Task: estimate the DFT-r2SCAN result for BeZn2 in I4/mcm.
Answer: unit-cell volume 149.4 Å³ and number of formula units Z 4

Q: What does PBE+U give for CsCoNiF6 in Imma, No. 74?
A: The volume of the unit cell is 563.4 Å³ and the number of formula units Z is 4.

Q: What does r2SCAN+rVV10 give for Cs2Th2O5 in C2/m, No. 12?
A: The unit cell volume (Z = 2) is 390.6 Å³ and the volume per atom is 21.70 Å³.

Q: What does DFT-r2SCAN give for LiScO2 (lithium scandate) in Pnma, No. 62?
A: The unit cell volume (Z = 4) is 162.1 Å³.